Computed values

| Crystal | Space group | Functional | Result |
|---|---|---|---|
| Co3RhPt4 | Pmma | DFT (r2SCAN) | cell volume V (16 atoms) 220.3 Å³ |
| InGaAlSb2As | C2 | MACE-MPA-0 (machine-learned potential) | unit cell volume (24 atoms) 710.8 Å³; volume per atom 29.62 Å³ |
| orthorhombic SiPtO4 | No. 65 | DFT (PBEsol) | unit cell volume (Z = 2) 111.5 Å³ |
| BiAuBr6 | P-1 | r2SCAN+rVV10 | conventional cell volume (Z = 2) 496.0 Å³ |
| tetragonal Al2Te5 | No. 87 | r2SCAN+rVV10 | cell volume (Z = 2) 446.9 Å³ |
| C3H9BrSn | P21/m | r2SCAN+D3(BJ)-ATM | cell volume V (Z = 2) 344.7 Å³; volume per atom 12.31 Å³ |
| monoclinic SnCdO3 | No. 11 | DFT-LDA | cell volume V 146.1 Å³; number of atoms in the cell 10 |
| monoclinic MnSc2Mg2S6 | No. 12 | MACE-MPA-0 (machine-learned potential) | cell volume (Z = 2) 427.3 Å³ |
| tetragonal Bi2GdO4Cl | No. 123 | PBE0 | unit cell volume (Z = 1) 135.9 Å³; volume per atom 16.98 Å³ |
| rhombohedral Ga7Te10 | No. 155 | PET-MAD-S 1.6 (machine-learned potential) | conventional cell volume (hexagonal axes, Z = 6) 3295 Å³ |
| KLi3H4Se4 | P2 | PET-OMAD-S (machine-learned potential) | unit-cell volume 238.6 Å³; number of formula units Z 1; volume per atom 19.88 Å³ |
| TaInAs | C2 | DFT (PBE) | cell volume 362.0 Å³; number of atoms in the cell 18 |
| VCrFe2 | F-43m | MACE-MPA-0 (machine-learned potential) | unit cell volume 192.7 Å³; number of formula units Z 4 |
| SbSeBr | Pnma | hybrid DFT (HSE06) | unit cell volume 384.5 Å³; number of atoms in the cell 12; volume per atom 32.04 Å³ |
| tetragonal VCs4SiP4 | No. 84 | DFT (r2SCAN) | cell volume (20 atoms) 697.2 Å³; volume per atom 34.86 Å³ |
| monoclinic WTaV2C4 | No. 12 | DFT (PBEsol) | conventional cell volume (16 atoms) 155.7 Å³; volume per atom 9.732 Å³ |
| CdMn2SnO6 | R3 | hybrid DFT (HSE06) | cell volume (hexagonal axes, 30 atoms) 345.2 Å³ |
| In3Ga2AlP6 | Cm | PET-MAD-S 1.6 (machine-learned potential) | cell volume V (24 atoms) 550.3 Å³ |
| monoclinic SnSiSe4 | No. 5 | DFT (PBEsol) | unit cell volume 733.3 Å³; number of formula units Z 4; volume per atom 30.55 Å³ |
| BaAl2HfO6 | R-3 | DFT (r2SCAN) | unit-cell volume (hexagonal axes, Z = 3) 428.2 Å³ |
| cubic Cr23C6 | No. 225 | BEEF-vdW | unit cell volume 1177 Å³; number of atoms in the cell 116 |
| δ-YH2 | No. 225 | PET-MAD (a learned potential that was trained on r2SCAN), at its own relaxed structure and not DFT's | unit cell volume (12 atoms) 141.7 Å³ |
| tetragonal Pd6MnMg | No. 107 | DFT (r2SCAN) | volume of the conventional unit cell (Z = 2) 241.3 Å³ |
| tetragonal V2FeO4 | - | DFT (r2SCAN) | cell volume (28 atoms) 294.3 Å³ |
| Fe14AlGe | Cmmm | DFT (PBEsol) | conventional cell volume 354.1 Å³; number of formula units Z 2 |
| SrLaAgSe3 | C2/m | DFT (PBEsol) | cell volume V 646.6 Å³; number of atoms in the cell 24 |
| tetragonal PbCo2Mg | No. 123 | DFT-LDA | unit cell volume 55.95 Å³; number of formula units Z 1; volume per atom 13.99 Å³ |
| tetragonal NiPd3Mn4 | No. 123 | MACE-MPA-0 (machine-learned potential) | unit cell volume 116.5 Å³; number of formula units Z 1 |
| tetragonal Hg2IBr | No. 107 | rev-vdW-DF2 | volume of the unit cell 267.0 Å³; number of atoms in the cell 8 |
| CdHgSSe | R3m | MACE-MPA-0 (machine-learned potential) | volume of the unit cell (hexagonal axes, 12 atoms) 343.9 Å³; volume per atom 28.66 Å³ |
| tetragonal Al8Ag2Ni3Rh3 | No. 123 | DFT (r2SCAN) | conventional cell volume (Z = 1) 214.6 Å³; volume per atom 13.41 Å³ |
| Hf2TiSi2 | C2/m | DFT (r2SCAN) | unit-cell volume 347.2 Å³; number of formula units Z 4 |